Computed values

SrTa3O8 [Cmmm]
functional: r2SCAN meta-GGA
unit-cell volume: 1233 Å³
number of atoms in the cell: 96
volume per atom: 12.84 Å³

NbSi5C6 [P3m1]
functional: PET-OMat-S (machine-learned potential)
unit cell volume (Z = 1): 133.6 Å³
volume per atom: 11.13 Å³

trinickel phosphide (Ni3P) [R3]
functional: r2SCAN meta-GGA
cell volume V (hexagonal axes, 48 atoms): 517.9 Å³

filled skutterudite CeFe4P12 [Im-3]
functional: optB88-vdW
cell volume (34 atoms): 479.7 Å³

ThPd4 [Imma]
functional: r2SCAN meta-GGA
unit cell volume: 356.8 Å³
number of formula units Z: 4
volume per atom: 17.84 Å³

Re2SSe2Te [P3m1]
functional: PBE+D3(BJ)
unit cell volume (6 atoms): 117.3 Å³

uranium oxysulfide (UOS) [P4/nmm]
functional: DFT (PBEsol)
unit cell volume (Z = 2): 92.60 Å³
volume per atom: 15.43 Å³

Nb5B2S2 [Cmce]
functional: r2SCAN meta-GGA
cell volume V (36 atoms): 502.2 Å³